{"compound": "Lu2O2(O2)", "space_group": "P2_1/c, monoclinic", "system": "temperature: 300", "method": "Boltzmann equation in the hybrid HSE06", "Tr(κ_ph)/3 at 300 K at the HSE06 level [W/(m K)]": 11.9, "lattice thermal conductivity along the least conductive direction at 300 K (BTE, HSE06) [W/(m K)]": 10.19, "highest-to-lowest directional ratio of lattice thermal conductivity κ_l at 300 K obtained by solving the BTE with HSE06": 1.29, "mean ratio of phonon linewidth to phonon frequency at 300 K from the Boltzmann equation with HSE06 force constants [%]": 1.75, "relative weight of the Wigner coherence term in κ_lat at 300 K (BTE with the HSE06 hybrid functional) [%]": 2.04}